r²SCAN+rVV10 gives C₈H₅N₅ (#2) a C24 of -2.8 GPa, a C25 of 0.0 GPa, a C26 of -6.3 GPa, a C34 of -1.9 GPa, a C35 of 0.0 GPa and a C36 of 2.5 GPa. DFT (r2SCAN) gives Ge3 O8 Si1 (#154) (at 300 kelvin) a median group velocity v_g of the heat carriers in the direction of maximum thermal conductivity of 2.4 km/s and a median lifetime of heat-carrying phonons along the direction of highest thermal conductivity of 16 ps.